DFT results

r2SCAN run on ZrCs2F6 (P-3m1) finished: unit cell volume = 176.6 Å³, number of formula units Z = 1
SevenNet-0 (machine-learned potential) run on delafossite AgInO2 (R-3m) finished: unit cell volume (hexagonal axes) = 185.1 Å³, number of atoms in the cell = 12